First-principles data

Compound & Symmetry & Functional & Result \\
\hline
InScSe2 & R3m & DFT-PBEsol & cell volume (hexagonal axes) 291.6 Å³; number of formula units Z 3 \\
Li2O & P42/mnm & DFT-r2SCAN & unit cell volume (6 atoms) 56.16 Å³; volume per atom 9.359 Å³ \\
wolframite-type MoMnO4 & P2/c & DFT-r2SCAN & unit cell volume (12 atoms) 134.0 Å³ \\
RbO3Br & R3m & DFT-PBEsol & unit cell volume (hexagonal axes, 15 atoms) 266.4 Å³ \\
MoSiC2 & P-4m2 & DFT-PBEsol & volume of the conventional unit cell 46.49 Å³; number of atoms in the cell 4 \\
AlAgS2 & P4_2/m & MACE-MPA-0 (machine-learned potential) & volume of the conventional unit cell 241.7 Å³; number of formula units Z 2 \\
chalcopyrite BeSnAs2 & I-42d & r2SCAN+rVV10 & cell volume V (Z = 4) 352.0 Å³ \\
SnGe3SSe3 & Pm & rev-vdW-DF2 & unit cell volume 190.2 Å³; number of formula units Z 1; volume per atom 23.78 Å³ \\
CuIrMo2 & Pmm2 & PET-OMat-S (machine-learned potential) & unit cell volume 57.82 Å³; number of atoms in the cell 4 \\
YPaO4 & I41/amd & DFT-HSE06 & unit cell volume 304.8 Å³; number of atoms in the cell 24 \\
argyrodite Cu7PSe6 & P2_13 & DFT-r2SCAN & volume of the unit cell (Z = 4) 1021 Å³; volume per atom 18.23 Å³ \\
BiNi3N & Cmcm & r2SCAN+rVV10 & unit cell volume 264.4 Å³; number of formula units Z 4; volume per atom 13.22 Å³ \\
NbTa & P4/mmm & DFT-PBE & conventional cell volume 37.08 Å³; number of formula units Z 1; volume per atom 18.54 Å³ \\
RbKNb2O6 & I4mm & r2SCAN+rVV10 & unit cell volume (20 atoms) 263.1 Å³ \\
NaGaTe2 & I4/mcm & r2SCAN+rVV10 & cell volume 453.1 Å³; number of formula units Z 4 \\
InBa3S4Cl & I4/mcm & DFT-PBE & unit cell volume 1037 Å³; number of atoms in the cell 36 \\